DFT results

Within rev-vdW-DF2, BrHTeZr [#160] is found to have a conventional cell volume (hexagonal axes) of 251.8 Å³ and a number of atoms in the cell of 12.
Within DFT-r2SCAN, Hg$_3$Mg$_3$Sc$_2$ [#160] is found to have a volume of the conventional unit cell (hexagonal axes) of 497.8 Å³, a number of formula units Z of 3 and a volume per atom of 20.74 Å³.
scandium(III) sulfide [#70] was studied in r2SCAN+rVV10, where its unit-cell volume equals 1684 Å³ and its number of atoms in the cell equals 80.
BaBrPSr [#160] was studied in PET-OMAD-S (machine-learned potential), where its volume of the conventional unit cell (hexagonal axes) equals 401.1 Å³, its number of atoms in the cell equals 12 and its volume per atom equals 33.43 Å³.
GaY$_4$Zn$_3$ [#166] was studied in DFT-r2SCAN, where its unit cell volume (hexagonal axes) equals 544.7 Å³ and its number of atoms in the cell equals 24.
Within DFT-PBEsol, cesium-I is found to have a cell volume of 216.7 Å³ and a number of atoms in the cell of 2.
Within DFT-r2SCAN, GeLi$_2$O$_4$Rb$_2$ [#2] is found to have a conventional cell volume (18 atoms) of 269.3 Å³.
Within DFT (LDA), C14 TiZn$_2$ is found to have a cell volume V of 167.0 Å³, a number of formula units Z of 4 and a volume per atom of 13.91 Å³.
Within DFT-r2SCAN, TiTaN3 [Pnma] is found to have a unit cell volume (20 atoms) of 189.4 Å³.
Within r2SCAN+rVV10, ClF5 [I4] is found to have a unit cell volume of 157.2 Å³, a number of atoms in the cell of 12 and a volume per atom of 13.10 Å³.
YNbO2(SeO3)2 [Cmce] was studied in DFT-r2SCAN, where its conventional cell volume (96 atoms) equals 1303 Å³.
Ga2Al3BN2As4 [Cm] was studied in DFT-PBEsol, where its unit-cell volume (24 atoms) equals 414.4 Å³ and its volume per atom equals 17.27 Å³.
Al$_4$Ni$_3$Pt [#123] was studied in DFT-PBEsol, where its cell volume equals 99.04 Å³, its number of atoms in the cell equals 8 and its volume per atom equals 12.38 Å³.
Within r2SCAN+rVV10, AgCu$_2$PTe$_4$ [#121] is found to have a cell volume (Z = 2) of 425.3 Å³.
CaCuSe$_4$Zn$_2$ [#121] was studied in PET-OMat-S (machine-learned potential), where its cell volume V (16 atoms) equals 409.3 Å³.
Within DFT-PBE, BaPbHf2O6 [Pmm2] is found to have a cell volume (Z = 1) of 147.4 Å³.
platinum ditelluride [#62] was studied in DFT-PBEsol, where its volume of the conventional unit cell (Z = 4) equals 294.6 Å³.
Within DFT-PBE, GaSbTl$_6$ [#187] is found to have a unit-cell volume of 243.9 Å³ and a number of formula units Z of 1.
Fe$_3$InPb$_2$ [#65] was studied in PET-OMat-S (machine-learned potential), where its unit-cell volume equals 235.4 Å³ and its number of formula units Z equals 2.
β-CuCNS [R3m] was studied in DFT-PBEsol, where its unit-cell volume (hexagonal axes) equals 199.7 Å³ and its number of atoms in the cell equals 12.
Within DFT-PBEsol, Ag$_4$S$_2$SiSnTe$_4$ [#8] is found to have a unit cell volume of 657.9 Å³ and a number of formula units Z of 2.
Within DFT-PBEsol, MnFe2Si [Pm-3m] (remark: not the ground state) is found to have a conventional cell volume (Z = 4) of 168.5 Å³ and a volume per atom of 10.53 Å³.
Ag$_7$Ni$_2$ [#69] was studied in SOGGA11, where its volume of the conventional unit cell (Z = 4) equals 606.1 Å³.
Cu$_2$IrZn$_3$Zr$_3$ [#189] was studied in MACE-MPA-0 (machine-learned potential), where its volume of the unit cell equals 149.3 Å³ and its number of atoms in the cell equals 9.
Within DFT-PBE, AsClHg$_2$ [#156] is found to have a unit cell volume of 129.6 Å³ and a number of atoms in the cell of 4.
MnFe3 [P4/mmm] was studied in MEAM (force field), where its conventional cell volume (4 atoms) equals 47.40 Å³.
Within PET-MAD-S 1.6+D3(BJ) (machine-learned potential), CdMgSTe$_3$Zn$_2$ [#6] is found to have a volume of the conventional unit cell of 225.9 Å³ and a number of formula units Z of 1.
CaRhN [P4/mmm] was studied in HSEsol, where its volume of the unit cell equals 47.21 Å³ and its number of atoms in the cell equals 3.
Within DFT-r2SCAN, Nb7V2O9 [P4/mmm] is found to have a conventional cell volume (Z = 2) of 435.2 Å³.
Mn4Ni7Sn6 [Im-3m] was studied in DFT-r2SCAN, where its unit cell volume (Z = 2) equals 540.9 Å³ and its volume per atom equals 15.91 Å³.
Within DFT-r2SCAN, tantalum arsenide [#109] is found to have a volume of the unit cell (Z = 4) of 138.7 Å³.
Within DFT-PBEsol, rock-salt SrSe [Fm-3m] is found to have a cell volume V of 237.8 Å³ and a number of atoms in the cell of 8.